First-principles data

2H-tungsten(IV) selenide by r2SCAN+rVV10 => cell volume V (6 atoms) 124.6 Å³
TlIn3Ga4C6 (Pm) by r²SCAN => unit cell volume 216.4 Å³, number of formula units Z 1, volume per atom 15.46 Å³
Ni3PtS6 (R32, #155) by r²SCAN => volume of the unit cell (hexagonal axes, Z = 6) 931.5 Å³
HfN4Ti3 (Pm-3m, #221) by PET-OMAD-S (machine-learned potential) => cell volume V 79.22 Å³, number of formula units Z 1
BeMg3S6Zn2 (Cm, #8) by PET-OMAD-S (machine-learned potential) => unit cell volume (24 atoms) 477.3 Å³
Ag2InTi (I4/mmm, #139) by r²SCAN => volume of the unit cell 145.3 Å³, number of formula units Z 2
V2Al (Cmcm) by r²SCAN => unit cell volume (12 atoms) 166.0 Å³
BaGa2MgZn (F222, #22) by HSE06 => unit cell volume (20 atoms) 483.6 Å³
face-centered cubic elemental lead by PBEsol => volume of the unit cell (4 atoms) 119.4 Å³
Ca2IrNi3P4 (P-4m2, #115) by PBEsol => unit cell volume (10 atoms) 144.2 Å³
Ir (iridium) by optB86b-vdW => conventional cell volume (4 atoms) 57.53 Å³, volume per atom 14.38 Å³
Na2NbS6Ta (R3, #146) by MACE-MPA-0 (machine-learned potential) => conventional cell volume (hexagonal axes, 30 atoms) 664.8 Å³